DFT results

formula & space group & functional & result \\
\hline
MoCoAs$_{2}$ & P6$_{3}$/mmc & r2SCAN meta-GGA & nearest neighbours (Co–As) 2.36 Å; nearest neighbours (Mo–As) 2.56 Å \\
NaNiCo$_{3}$O$_{8}$ & C2/m & r2SCAN+U & nearest neighbours (Co–O) 1.86 Å; nearest neighbours (Ni–O) 1.86 Å; nearest neighbours (Na–O) 2.42 Å \\